- Cu2HgI4 (P-42m): DFT (LDA) formation energy -0.50 eV/atom